First-principles data

With SevenNet-0+D3(BJ) (machine-learned potential), we obtain for Cs2AgScCl6 (#123) a volume of the conventional unit cell (Z = 1) of 290.9 Å³.

With DFT (r2SCAN), we obtain for Hf2PdSi2 (#12) a conventional cell volume (Z = 4) of 331.2 Å³.

Calculations on Ba2HfPtO6 (#225) with DFT (r2SCAN) yield a conventional cell volume (40 atoms) of 548.8 Å³ and a volume per atom of 13.72 Å³.

With Vashishta (force field), we obtain for zincblende indium monophosphide (#216) a cell volume (Z = 4) of 202.1 Å³ and a volume per atom of 25.26 Å³.

Calculations on stannite-type Cu2CdSnTe4 with DFT (r2SCAN) yield a conventional cell volume (16 atoms) of 483.8 Å³ and a volume per atom of 30.24 Å³.

With rVV10, we obtain for Nb2WS5Se (#8) a cell volume (18 atoms) of 359.5 Å³ and a volume per atom of 19.97 Å³.

With PET-OMat-S (machine-learned potential), we obtain for KCuWN2 (#115) a unit-cell volume (Z = 1) of 85.02 Å³ and a volume per atom of 17.00 Å³.

Calculations on HfZrMoAu (F-43m) with PET-OMat-S (machine-learned potential) yield a unit cell volume of 303.3 Å³, a number of formula units Z of 4 and a volume per atom of 18.96 Å³.

With r2SCAN+D3(BJ), we obtain for ZrTiSe4 (#10) a unit cell volume of 142.1 Å³ and a number of formula units Z of 1.

Calculations on B2 CoAl (Pm-3m) with DFT (LDA) yield a volume of the unit cell of 21.96 Å³, a number of formula units Z of 1 and a volume per atom of 10.98 Å³.

Calculations on C14 MgZn2 with PET-OMAD-S (machine-learned potential) yield a unit cell volume of 190.3 Å³, a number of atoms in the cell of 12 and a volume per atom of 15.86 Å³.

With DFT (r2SCAN), we obtain for Pt4Cu5 (#139) a unit cell volume of 238.5 Å³ and a number of formula units Z of 2.

With r2SCAN+rVV10, we obtain for 1T-HfSe2 (P-3m1) a volume of the conventional unit cell of 75.58 Å³ and a number of formula units Z of 1.

With Stillinger-Weber (force field), we obtain for Cd4Se2STe (#38) a volume of the conventional unit cell of 454.6 Å³ and a number of formula units Z of 2.

Calculations on LaRuC2 (#38) with PET-OMat-S (machine-learned potential) yield a unit cell volume of 122.3 Å³, a number of formula units Z of 2 and a volume per atom of 15.29 Å³.

With DFT (PBEsol), we obtain for cubic potassium hexachlorotellurate(IV) (#225) a conventional cell volume (36 atoms) of 1024 Å³.